Q: What does r2SCAN give for Y3AlO6 (Cmc2_1) (remark: signs depend on the cell's orientation)?
A: The electrons' part of the Pockels coefficient (r23) is -0.12 pm/V, the electrons' part of the Pockels coefficient (r33) is 0.33 pm/V, the electrons' part of the Pockels coefficient (r51) is -0.21 pm/V, the electrons' part of the Pockels coefficient (r13) is -0.21 pm/V and the electrons' part of the Pockels coefficient (r42) is -0.12 pm/V.

Q: What does r2SCAN give for Mg3WN4 (Pmn21) (remark: signs depend on the cell's orientation)?
A: The electrons' part of the Pockels coefficient (r13) is -0.67 pm/V, the electrons' part of the Pockels coefficient (r51) is -0.65 pm/V, the electrons' part of the Pockels coefficient (r33) is 0.17 pm/V, the electrons' part of the Pockels coefficient (r42) is -0.63 pm/V and the electrons' part of the Pockels coefficient (r23) is -0.68 pm/V.